Task: estimate the r²SCAN result for GeIn2La5 (Pbam).
Answer: ωp 1.92 eV, root mean square (RMS) electron velocity on the Fermi surface 2.31 ×10⁵ m/s, ρλ 33.3 ×10⁻¹⁶ Ω m², lowest Drude plasma frequency 1.50 eV, maximum plasma frequency 2.53 eV and ρ × λ (best axis) 19.2 ×10⁻¹⁶ Ω m²

Q: What does GGA-PBEsol give for Al3P4Zn5 (Cm)?
A: The ρ is 4.620 g/cm³, the avg. NN distance rNN is 2.500 angstrom, the unit-cell parameter a is 22.25 angstrom, the lattice parameter b is 3.202 angstrom, the unit-cell parameter c is 5.538 angstrom and the cell angle beta (conventional cell) is 104.4 °.

Task: estimate the r2SCAN+U+rVV10 result for Cl6RbScV (P-31c).
Answer: heat of formation -2.13 eV/atom

Task: estimate the r²SCAN result for Ag2GeTe4Zn (I-4).
Answer: volume per atom 30.5 Å³ per atom

Task: estimate the PET-OMat-S (machine-learned potential) result for AsB4P2Sb (R3m).
Answer: heat of formation 0.00 eV/atom

Q: What does MS-B86bl give for NiPdSi (P4/nmm)?
A: The calculated VBM–CBM gap is 0.00 eV.

Q: What does MS2 give for Cs2PdSe8 (I4_1/acd)?
A: The calculated VBM–CBM gap is 1.59 eV.

Q: What does r²SCAN give for IrLa2RhSn4 (Amm2)?
A: The average interband contribution to Im(ε) in the 800–2500 nm range is 22.

Q: What does HSE06 give for LiBe4P3 (R-3m)?
A: The calculated minimum vertical gap between the valence and conduction bands is 2.74 eV and the bandgap calculated with spin–orbit coupling (SOC) is 1.43 eV.

Task: estimate the r2SCAN+rVV10 result for Ba3CeMnS6 (R-3c).
Answer: magnetization M 0.45 μ_B/atom

Q: What does r²SCAN give for HMn6O12 (Cc)?
A: The volume per atom is 9.3 Å³ per atom.

Q: What does r2SCAN+rVV10 give for Rb3TaTe4 (I-43m)?
A: The mean atoms-in-molecules (AIM) charge on Rb is 0.79 e, the mean atoms-in-molecules (AIM) charge on Ta is 1.48 e and the mean atoms-in-molecules (AIM) charge on Te is -0.97 e.

Q: What does r2SCAN+rVV10 give for the (11-20) surface of Er6MnBi2 (P-62m) (ending in 2 Er over MnBi2)?
A: The work function φ is 3.25 eV.

Task: estimate the r²SCAN result for AuO (F-43m).
Answer: ρ 10.97 g/cm³, crystal binding energy relative to isolated atoms 2.49 eV/atom and DOS at EF 1.088 per eV per atom

Task: estimate the r²SCAN result for NdTm3S6 (P21/m) (at 600 K).
Answer: third- to second-order force ratio F3/F2 in percent at classical thermal displacements 24, percentage contribution of four-phonon processes to the scattering of heat-carrying phonons 8 and 100 × κC/(κP + κC) 14

Task: estimate the HSE06 result for Mn3Cr(PO4)6 (R3).
Answer: calculated VBM–CBM gap 1.05 eV

Task: estimate the r²SCAN result for Y2Pd5Ga4 (Fmmm).
Answer: average Bader volume per Y atom 16.9 Å³, average Bader volume per Pd atom 21.1 Å³ and average Bader volume per Ga atom 15.7 Å³

Q: What does r²SCAN give for YZr2 (Cmcm)?
A: The width of the hyperbolic region is 0.00 eV and the average interband contribution to Im(ε) in the 800–2500 nm range is 44.

Task: estimate the r²SCAN result for Al3Ni2 (Immm) (-1% biaxial strain in the (100) plane).
Answer: unit-cell parameter a 2.827 angstrom, lattice parameter b 3.596 angstrom, unit-cell parameter c 12.66 angstrom, ρ 5.119 g/cm³, avg. NN distance rNN 2.398 angstrom and shortest Al nearest-neighbour distance 2.394 angstrom
Measurements on unstrained Al3Ni2 (P-3m1) find a density of 4.9 g/cm³.

Task: estimate the r²SCAN result for V8Hg (I4/mmm).
Answer: ρ 7.974 g/cm³, avg. NN distance rNN 2.533 angstrom, unit-cell parameter a 9.018 angstrom, unit-cell parameter c 3.114 angstrom and ⟨dNN⟩ (Hg site, 14-fold coordination) 2.884 angstrom

Task: estimate the r²SCAN result for La2Pd3Zn4Ga (P-4m2).
Answer: dNN(Pd–Zn) 2.54 angstrom, dNN(Zn–Ga) 2.55 angstrom and dNN(La–Zn) 3.25 angstrom

Q: What does HSE06 give for ordered Ge0.25Si0.75 (Pmmn)?
A: The calculated VBM–CBM gap is 1.13 eV.

Task: estimate the r2SCAN with HSE06 band edges result for Mg at the Ga position (Mg_Ga) in AlGaSe6Zn3 (R3) (in the growth that favours it most) (remark: further charges may be stable).
Answer: defect formation energy ΔHD,q (q = 0, EF = EV) 0.75 eV and defect formation energy ΔHD,q (q = -1, EF = EV) 1.31 eV

Task: estimate the r2SCAN with HSE06 band edges result for a H interstitial (H_i) in cubic scandium nitride.
Answer: (+1/0) level relative to the valence band maximum 0.92 eV and (+1/0) level's depth below the conduction band minimum 0.00 eV

Q: What does HSE06 give for a vanadium vacancy defect (Va_V) in columbite-type magnesium metavanadate (Pbcn)?
A: The (+1/0) level relative to the valence band maximum is 0.48 eV, the (+1/0) level's depth below the conduction band minimum is 3.09 eV, the (0/-1) level relative to the valence band maximum is 2.24 eV, the (0/-1) level's depth below the conduction band minimum is 1.32 eV, the (-1/-2) level relative to the valence band maximum is 2.37 eV and the (-1/-2) level's depth below the conduction band minimum is 1.19 eV.

Task: estimate the HSE06 + SOC result for electrons in CsBaPS4 (Pnma).
Answer: S (600 K, doping 1e+18 cm⁻³) -531 μV/K, S (600 K, doping 1e+19 cm⁻³) -335 μV/K, S (600 K, doping 1e+20 cm⁻³) -154 μV/K and S (600 K, doping 1e+21 cm⁻³) -47 μV/K

Task: estimate the GGA-PBEsol result for Cs2F6NaRh (Fm-3m) (+4.5% biaxial strain in the (001) plane, other dimensions held).
Answer: lowest zone-center optical phonon frequency (negative if imaginary) 58.93 cm-1, average high-frequency dielectric constant 2.503, directionally averaged long-wavelength refractive index 1.582 and double refraction (ne − no) -0.003

Q: What does r2SCAN with HSE06 band edges give for Ga2Ge2O8Sr (P2_1/c) (remark: only lower bounds)?
A: The p-type Fermi-level pinning energy relative to the valence band maximum is 2.37 eV and the n-type pinning energy below the conduction band minimum is 0.32 eV.

Task: estimate the LDA result for As4CdGa2Si (I-42m).
Answer: lowest zone-center optical phonon frequency (negative if imaginary) 60.52 cm-1

Q: What does r2SCAN+rVV10 give for K2GeSe3 (C2/m)?
A: The effective mass of electrons along the crystallographic b axis is 0.59 m₀, the me* at 16° from the ab-plane normal is 0.79 m₀ and the effective electron mass at 16° to the a direction is 2.2 m₀.

Q: What does r²SCAN give for AlCuNd2O6(010) surface (P2_1/c)?
A: The surface energy σ is 1.50 J/m².

Task: estimate the r2SCAN+U result for Sr2MnPdO6 (R-3m).
Answer: separation of the two highest valence bands in the VBM spin channel 0.01 eV